Simulation summary

r2SCAN+rVV10 gives HgSnBi2 (P4/mmm) an energy above hull of 180 meV/atom, a cohesive energy of 2.15 eV/atom, a states at Fermi level of 0.59 per eV per atom, an unenhanced Sommerfeld coefficient of 5.56 mJ/(mol K²), a density of 10.87 g/cm³ and a formation energy with spin-orbit coupling of 0.167 eV/atom.

r2SCAN+rVV10 gives Rb2Sc2InTe6 (C2/m) an energy above hull of 103 meV/atom, a cohesive energy of 3.62 eV/atom, a states at Fermi level of 0.40 per eV per atom, an unenhanced Sommerfeld coefficient of 10.2 mJ/(mol K²), a density of 4.78 g/cm³ and a formation energy with spin-orbit coupling of -1.094 eV/atom.

PBEsol+DMFT predicts that SrNi2Ga2 (Fddd) has an electronic heat capacity coefficient γ of 7.015 mJ/(mol K²).

PBEsol+DMFT gives HfRh5Ni2 (I4/mmm) an electronic heat capacity coefficient γ of 38.920 mJ/(mol K²).

PBEsol+DMFT gives the (11-20) surface of Cr4GeC2As (P-6m2) (7.3 Å thick layer) an electronic heat capacity coefficient γ of 41.328 mJ/(mol K²).

PBEsol+DMFT predicts that Ti4GaAlN2 (P-6m2) has an electronic heat capacity coefficient γ of 10.088 mJ/(mol K²).

r²SCAN predicts that La4Co2Pd (I-42d) has an energy above hull of 117 meV/atom, a cohesive energy of 4.36 eV/atom, a states at Fermi level of 0.30 per eV per atom, an unenhanced Sommerfeld coefficient of 4.90 mJ/(mol K²) and a density of 7.38 g/cm³.

r2SCAN+rVV10 gives NH4At2 (P42/nmc) an energy above hull of 29 meV/atom, a states at Fermi level of 0.07 per eV per atom, an unenhanced Sommerfeld coefficient of 1.05 mJ/(mol K²), a density of 4.82 g/cm³ and a formation energy with spin-orbit coupling of -0.312 eV/atom.

PBEsol+DMFT gives the (001) surface of Ta2Cr (I4/mmm) (4.8 Å thick layer) an electronic heat capacity coefficient γ of 6.792 mJ/(mol K²).

r²SCAN predicts that YFe5B2 (Immm) has an energy above hull of 27 meV/atom, a cohesive energy of 5.19 eV/atom, a states at Fermi level of 0.37 per eV per atom, an unenhanced Sommerfeld coefficient of 7.04 mJ/(mol K²) and a density of 6.87 g/cm³.

r²SCAN gives ScFeIn2 (Cmcm) an energy above hull of 208 meV/atom, a cohesive energy of 3.51 eV/atom, a states at Fermi level of 0.54 per eV per atom, an unenhanced Sommerfeld coefficient of 5.12 mJ/(mol K²) and a density of 6.85 g/cm³.

PBEsol+DMFT gives MgLaNi2Ga2 (P-3m1) (ε_biax = +0.8% in the (0001) plane) an electronic heat capacity coefficient γ of 9.444 mJ/(mol K²).

r2SCAN, harmonic, at constant volume gives Ta2WMo3 (P4mm) a harmonic heat capacity at 298 K by r2SCAN of 139.8 J/(mol K).

r²SCAN gives a-WB (atomic ratio W:B = 70:30) (remark: a learned potential made the glass) a vibrational entropy at 300 K of 3.42 k_B per atom and a zero-point energy of 48.8 meV/atom.

PBEsol+DMFT predicts that WRh (P4/mmm) has an electronic heat capacity coefficient γ of 2.334 mJ/(mol K²).

r²SCAN gives Ca2NAt (R-3m) a vibrational entropy (50 K) of 17.2 J/(mol K), a vibrational entropy (100 K) of 47.6 J/(mol K), a vibrational entropy (200 K) of 97.6 J/(mol K), a vibrational entropy (298 K) of 132.4 J/(mol K), a vibrational entropy (600 K) of 199.2 J/(mol K) and a vibrational entropy (1000 K) of 249.6 J/(mol K).

PBEsol+DMFT gives NbWGe2Si2 (C2/m) (10 GPa) an electronic heat capacity coefficient γ of 3.702 mJ/(mol K²).

r²SCAN gives CaGaO(BO3) (Ccc2) a vibrational entropy (50 K) of 8.4 J/(mol K), a vibrational entropy (100 K) of 31.5 J/(mol K), a vibrational entropy (200 K) of 81.2 J/(mol K), a vibrational entropy (298 K) of 123.2 J/(mol K), a vibrational entropy (600 K) of 218.4 J/(mol K) and a vibrational entropy (1000 K) of 299.6 J/(mol K).

r²SCAN gives Y3RhGe3 (C2/m) an energy above hull of 2 meV/atom, a cohesive energy of 5.22 eV/atom, a states at Fermi level of 0.45 per eV per atom, an unenhanced Sommerfeld coefficient of 7.42 mJ/(mol K²) and a density of 6.57 g/cm³.

PBEsol+DMFT predicts that CaNi4GeP2 (P4/mmm) has an electronic heat capacity coefficient γ of 11.848 mJ/(mol K²).

r²SCAN predicts that YScO3 (Ibca) has an isochoric heat capacity (50 K) of 8.5 J/(mol K), an isochoric heat capacity (100 K) of 34.0 J/(mol K), an isochoric heat capacity (200 K) of 77.0 J/(mol K), an isochoric heat capacity (298 K) of 98.0 J/(mol K), an isochoric heat capacity (600 K) of 117.0 J/(mol K) and an isochoric heat capacity (1000 K) of 122.0 J/(mol K).

r²SCAN gives ZnO (R3m) an isochoric heat capacity (50 K) of 8.0 J/(mol K), an isochoric heat capacity (100 K) of 18.0 J/(mol K), an isochoric heat capacity (200 K) of 32.4 J/(mol K), an isochoric heat capacity (298 K) of 39.8 J/(mol K), an isochoric heat capacity (600 K) of 47.0 J/(mol K) and an isochoric heat capacity (1000 K) of 48.8 J/(mol K). Experiment gives ZnO (hexagonal, P63mc) a heat capacity of 40.2 J/(mol K) (single crystal).

r²SCAN gives NaLiSe (Pnma) a vibrational entropy (50 K) of 8.4 J/(mol K), a vibrational entropy (100 K) of 29.7 J/(mol K), a vibrational entropy (200 K) of 66.6 J/(mol K), a vibrational entropy (298 K) of 92.7 J/(mol K), a vibrational entropy (600 K) of 142.5 J/(mol K) and a vibrational entropy (1000 K) of 180.3 J/(mol K).

r²SCAN predicts that stoichiometric PdZn has a volume change on forming from the elements of -5.14 %, a heat of formation of -116.2 kJ/mol, an energy above competing phases of -46 kJ/mol, a Young's modulus of 163 GPa, a bulk modulus of 160 GPa and a shear modulus of 61 GPa.